First-principles data

formula  symmetry  theory  net magnetic moment per formula unit [μB]
YMnFeGe2  I-4m2  r2SCAN  0.00